Simulation summary

- SrMgGe (P4/nmm): r2SCAN rms displacement along one axis at 0 K (Sr) 0.046 Å, rms displacement along one axis at 0 K (Mg) 0.059 Å, rms displacement along one axis at 0 K (Ge) 0.044 Å
- monoclinic CuTi8C4 (C2/m, #12): r2SCAN mean Bader charge (Ti) 1.28 e, mean Bader charge (Cu) -1.32 e, mean Bader charge (C) -2.23 e